Simulation summary

| compound | symmetry | theory | remark | result |
|---|---|---|---|---|
| orthorhombic Hf₂ZnO₅ | Cmcm | r2SCAN | - | cell volume 424.0 Å³; number of atoms in the cell 32 |
| orthorhombic BiZn₂CaSb | Pmmm | PET-OMAD-S (machine-learned potential) | - | cell volume 140.8 Å³; number of formula units Z 1 |
| trigonal BAlN₂ | P3m1 | r2SCAN | - | cell volume (Z = 2) 65.45 Å³ |
| C15H13N3O5SZn | P-1 | r²SCAN+rVV10 | - | cell volume (76 atoms) 714.4 Å³ |
| CeCuAl | P-62m | r2SCAN | - | cell volume (9 atoms) 181.5 Å³; volume per atom 20.17 Å³ |
| damiaoite (In₂Pt) | - | r2SCAN | - | cell volume (12 atoms) 262.9 Å³; volume per atom 21.91 Å³ |
| hexagonal FeLu₆Sb₂ | P-62m | PBEsol | - | cell volume 214.5 Å³; number of atoms in the cell 9 |
| monoclinic Al₃PtY | P2₁/m | r2SCAN | - | cell volume 187.5 Å³; number of formula units Z 2 |
| TaAl | P213 | PET-OMat-S (machine-learned potential) | - | cell volume 138.8 Å³; number of atoms in the cell 8 |
| WCo3AlCu | I4/mmm | HSE06 | doubtful: it relaxed to a cell whose proportions differ from the given one's by over 8% | cell volume (24 atoms) 312.1 Å³ |
| tetragonal Cd₂Ag₂RbCl₇ | I4/mmm | r²SCAN+rVV10 | - | cell volume (Z = 2) 601.0 Å³ |
| B4PAsSb2 | P3m1 | PBE | - | cell volume (8 atoms) 123.9 Å³ |
| ScAgGa | P-6m2 | HISS | - | cell volume 55.74 Å³; number of atoms in the cell 3; volume per atom 18.58 Å³ |
| orthorhombic AuV₁₂Ge₃ | Pmmm | r2SCAN | - | cell volume 219.0 Å³; number of formula units Z 1 |
| triclinic Zn₁₆AuGe₈Si₈As₃₁ | P1 | HSE06 | - | cell volume 1425 Å³; number of formula units Z 1 |
| SnGe | P63mc | r2SCAN | - | cell volume (4 atoms) 115.0 Å³ |